Cr2NiTe6 (P-31m) by r2SCAN+rVV10 -> electrons per atom (filled shells, Ni 3d) 8.8, band centre from the Fermi level (filled shells, Ni 3d) -2.49 eV, electrons per atom (filled shells, Cr 3d) 4.9, band centre from the Fermi level (filled shells, Cr 3d) -1.94 eV, electrons per atom (filled shells, Te 5s) 1.9, band centre from the Fermi level (filled shells, Te 5s) -11.17 eV
InAuTi (F-43m) by PET-OMAD-S (machine-learned potential) -> lowest optical phonon at the zone centre (negative if imaginary) 171.6 cm⁻¹, mean lattice thermal conductivity at 300 K 14.85 W/(m K), mean lattice thermal conductivity at 300 K with a single isotope of each element 14.90 W/(m K)
HgZnSeS (R3m), temperature: 300 by HSE06 -> lattice thermal conductivity in its best direction at 300 K by the Boltzmann equation in HSE06 3.66 W/(m K), mean lattice thermal conductivity with one isotope of each element at 300 K by the Boltzmann equation in HSE06 3.43 W/(m K), share of the heat-carrying phonons' scattering that is by four-phonon collisions at 300 K by the Boltzmann equation in HSE06 28.0 %, free path beyond which half of the heat is carried at 300 K by the Boltzmann equation in HSE06 39.3 nm, lattice thermal conductivity along a at 300 K by the Boltzmann equation in HSE06 3.66 W/(m K), lattice thermal conductivity along b at 300 K by the Boltzmann equation in HSE06 3.66 W/(m K)
Au4Pt2Sr (I4/mmm) by r2SCAN -> permittivity at 633 nm (ε1) -4.1, permittivity at 633 nm (ε2) 18
Sn2Pd8Sb (C2/m) by r2SCAN -> states at the Fermi level per eV per atom of its element (Pd 4d) 0.28, states at the Fermi level per eV per atom of its element (Sn 5s) 0.11, states at the Fermi level per eV per atom of its element (Sn 5p) 0.39, states at the Fermi level per eV per atom of its element (Sb 5s) 0.078, states at the Fermi level per eV per atom of its element (Sb 5p) 0.46
Pt3Hf2 (I4/mmm) by PBEsol -> density of states within about 0.2 eV of the Fermi level 0.457 states/eV per atom
Sc8AsP3Se4 (R-3m) by r2SCAN -> colour CIELAB (L*) 60, colour CIELAB (a*) -1, colour CIELAB (b*) -6, colour CIELAB (C*) 6
AlMgAc3S7 (P63) by r2SCAN -> field gradient Vzz (Mg) -0.093 ×10²¹ V/m², field gradient's asymmetry (Mg) 0.00, quadrupole coupling size (Mg) 0.446 MHz, highest NQR line (Mg) 0.134 MHz, field gradient Vzz (Al) -0.53 ×10²¹ V/m², field gradient's asymmetry (Al) 0.00
RuFrF6 (R-3m) by r2SCAN -> nearest neighbours (Ru–F) 1.87 Å, nearest neighbours (Fr–F) 3.18 Å
Pb6MoO6(BO3)2 (Cmcm) by r2SCAN+rVV10 -> field gradient Vzz (Mo) 3.59 ×10²¹ V/m², field gradient's asymmetry (Mo) 0.30, quadrupole coupling size (Mo) 1.91 MHz, highest NQR line (Mo) 0.562 MHz, field gradient Vzz (B) 2.66 ×10²¹ V/m², field gradient's asymmetry (B) 0.10
SnZnSbAs (R3m) by r2SCAN with spin–orbit coupling (remark: The undoped crystal's own electrons and holes change the coefficient by 10 μV/K or more up to 10¹⁹ per cm³ at 300 K, up to 10²⁰ at 600 K and up to 10²⁰ at 900 K, and the second set's often at heavier doping and lower temperature too. Those values, of which some even have their sign reversed, hang on the overlap, and on giving electrons and holes the same relaxation time. r2SCAN can close a real gap. HSE06 gives these bands a gap of 0.24 eV) -> undoped Seebeck coefficient with scattering by density of states (300 K) 8 μV/K, undoped Seebeck coefficient with scattering by density of states (600 K) -31 μV/K, undoped Seebeck coefficient with scattering by density of states (900 K) -46 μV/K
YEuGe2O7 (C2) by r2SCAN -> magnetisation 0.44 T